Computed values

At the r²SCAN level, monoclinic scandium manganese carbide ScMnC (space group C2/m) shows an EFG V<sub>zz</sub> (Sc) of 1.95 ×10²¹ V/m², a scandium electric field gradient (EFG) asymmetry parameter of 0.55, a Sc quadrupolar coupling constant C<sub>Q</sub> (absolute value) of 10.4 MHz, a highest-frequency Sc NQR line of 2.16 MHz, an EFG V<sub>zz</sub> (Mn) of -2.61 ×10²¹ V/m² and a manganese electric field gradient (EFG) asymmetry parameter of 0.94.
At the GGA-PBEsol level, hexagonal Li-Ni compound LiNi (space group P-6m2) shows a cell volume per atom of 10.9 A^3/atom.